BeSnPAs (I212121)
functional: PET-OMat-S (machine-learned potential)
remark: without LO-TO splitting
maximum zone-center phonon frequency (no LO-TO splitting): 542 cm⁻¹

lanthanum yttrium palladium germanide (La2YPd4Ge3) (P-4m2, #115)
functional: DFT-r2SCAN
ħω_p (intraband, unscreened): 3.50 eV
lowest bare plasma energy over all polarisations: 2.90 eV
lowest bulk plasmon energy: 12.88 eV
plasmonic quality factor −ε1/ε2 at 633 nm: 0.01
solar energy absorption of an opaque layer: 47 %
visible transmittance T_vis at a film thickness of 10 nm: 31 %

magnesium iron chromium oxide (Mg14FeCrO16) (Pmmm, #47)
functional: r2SCAN+U
distance to the convex hull: 59 meV/atom
ρ_calc: 3.86 g/cm³

Fe6Ti4O15 (P-1)
functional: DFT-HSE06
magnitude of the largest Fe magnetic moment within atomic spheres: 3.96 μ_B
magnitude of the largest O magnetic moment within atomic spheres: 0.12 μ_B

Cr2IrSe5 (P21/m)
functional: r2SCAN+rVV10
formation energy per atom: -0.66 eV atom⁻¹

cubic ZnS(100)/cubic RbCl(100) heterojunction, coincidence cell 2
functional: r2SCAN+rVV10 with HSE06 band edges
valence-band edge of ZnS above that of RbCl: 2.27 eV
conduction-band edge of ZnS above that of RbCl: -0.615 eV

thoreaulite (SnTa2O6), 600 K
functional: DFT-r2SCAN
median mean free path Λ of thermal energy carriers: 4.8 nm
median vg of heat-carrying phonons: 2.5 km/s
median phonon lifetime (heat-carrying modes): 2.4 ps

CsS2O4 (P2_1/c, #14)
functional: DFT-r2SCAN
B/G: 2.06
longitudinal elastic wave velocity (vl): 2.70 km/s
speed of sound (transverse waves): 1.47 km/s
average speed of sound: 1.64 km/s
Debye temperature: 178 K
minimum lattice thermal conductivity: 0.42 W/mK